Crystal; Symmetry; Case; Functional; Remark; Calculated band gap [eV]
MgV4O10; P-1; -; hybrid DFT (HSE06); -; 2.6
CaPd2Al; Pmmn; -; DFT (r2SCAN); -; 0.0
Sr(NO3)2; Pa-3; -; DFT (LDA); -; 3.9
rhombohedral Ba3NiO4 (barium nickel oxide); R-3c, no. 167; -; hybrid DFT (HSE06); -; 3.5
tetragonal Ca4SnP (calcium tin phosphide); P4/mmm, no. 123; (101) slab, film thickness 16.4 Å; DFT-PBEsol; -; 0.0
monoclinic NdSmBr3 (neodymium samarium bromide); C2/m, no. 12; -; hybrid DFT (HSE06); 4f levels left out; 1.0
meyerhofferite (CaB3O3(OH)5·H2O); -; -; hybrid DFT (HSE06); -; 7.6
monoclinic In1 K1 O6 Si2; C2/c, no. 15; -; hybrid DFT (HSE06); -; 5.5
HfVN; P4/nmm; -; hybrid DFT (HSE06); -; 0.0
sulvanite-type Cu3VTe4; -; -; DFT (r2SCAN); -; 0.8
monoclinic In2TiF8 (indium titanium fluoride); C2/m, no. 12; -; hybrid DFT (HSE06); -; 3.0
tetragonal LaNi2Cu4 intermetallic; I4/mmm, no. 139; -; DFT (r2SCAN); -; 0.0
orthorhombic BaSrAl4S8 (barium strontium aluminum sulfide); C222, no. 21; -; hybrid DFT (HSE06); -; 4.9
monoclinic Hg4 Mg1 S2 Se4 Zn1; Cm, no. 8; at the lattice parameters of ZnCdHg4S2Se4; hybrid DFT (HSE06); -; 1.0
monoclinic Sn2ZrF8 (tin zirconium fluoride); C2/m, no. 12; -; HISS; -; 5.4
cubic Ba2HfTiS6 (barium hafnium titanium sulfide); Fm-3m, no. 225; -; hybrid DFT (HSE06); -; 0.8